First-principles data

## La5Sn3 (I4/mcm)
r²SCAN results
ωp: 1.90 eV
√⟨v_F²⟩: 2.30 ×10⁵ m/s
product of electrical resistivity ρ and carrier mean free path λ: 36.8 ×10⁻¹⁶ Ω m²
smallest principal plasma frequency: 1.33 eV
ωp,max: 2.69 eV
resistivity–mean free path product along the best axis: 21.3 ×10⁻¹⁶ Ω m²

## Ga1 Hf4 N2 (Cmcm, orthorhombic)
r²SCAN results
ωp: 3.50 eV
√⟨v_F²⟩: 4.71 ×10⁵ m/s
product of electrical resistivity ρ and carrier mean free path λ: 20.2 ×10⁻¹⁶ Ω m²
smallest principal plasma frequency: 2.52 eV
ωp,max: 4.90 eV
resistivity–mean free path product along the best axis: 10.7 ×10⁻¹⁶ Ω m²

## Co1 Ga1 Ni1 Ta1 (F-43m, cubic)
r²SCAN results
ωp: 1.48 eV
√⟨v_F²⟩: 1.61 ×10⁵ m/s
product of electrical resistivity ρ and carrier mean free path λ: 44.7 ×10⁻¹⁶ Ω m²

## MgNi2Ge2 (I4/mmm)
r²SCAN results
ωp: 5.47 eV
√⟨v_F²⟩: 5.79 ×10⁵ m/s
product of electrical resistivity ρ and carrier mean free path λ: 9.98 ×10⁻¹⁶ Ω m²
smallest principal plasma frequency: 5.17 eV
ωp,max: 6.01 eV
resistivity–mean free path product along the best axis: 9.64 ×10⁻¹⁶ Ω m²

## In1 Nb2 Ta2 (C2/m, monoclinic)
r²SCAN results
ωp: 3.39 eV
√⟨v_F²⟩: 3.06 ×10⁵ m/s
product of electrical resistivity ρ and carrier mean free path λ: 14.0 ×10⁻¹⁶ Ω m²
smallest principal plasma frequency: 3.27 eV
ωp,max: 3.56 eV
resistivity–mean free path product along the best axis: 12.8 ×10⁻¹⁶ Ω m²

## Rh3 Ta1 Ti2 (P4/mmm, tetragonal)
r²SCAN results
ωp: 4.78 eV
√⟨v_F²⟩: 3.51 ×10⁵ m/s
product of electrical resistivity ρ and carrier mean free path λ: 8.55 ×10⁻¹⁶ Ω m²
smallest principal plasma frequency: 4.67 eV
ωp,max: 4.83 eV
resistivity–mean free path product along the best axis: 8.31 ×10⁻¹⁶ Ω m²

## Sr2Co2P2N (C2/m)
r²SCAN results
ωp: 1.91 eV
√⟨v_F²⟩: 3.36 ×10⁵ m/s
product of electrical resistivity ρ and carrier mean free path λ: 47.0 ×10⁻¹⁶ Ω m²
smallest principal plasma frequency: 0.89 eV
ωp,max: 2.77 eV
resistivity–mean free path product along the best axis: 22.1 ×10⁻¹⁶ Ω m²

## Ag1 Ga5 Ti4 (P4/mmm, tetragonal)
r²SCAN results
ωp: 4.25 eV
√⟨v_F²⟩: 4.49 ×10⁵ m/s
product of electrical resistivity ρ and carrier mean free path λ: 12.7 ×10⁻¹⁶ Ω m²
smallest principal plasma frequency: 3.43 eV
ωp,max: 4.61 eV
resistivity–mean free path product along the best axis: 10.9 ×10⁻¹⁶ Ω m²